| crystal | space group | functional | unit cell volume (Z = 1) [Å³] | volume per atom [Å³] |
|---|---|---|---|---|
| hexagonal Gd2O2S | P-3m1 | PBEsol | 83.36 | 16.67 |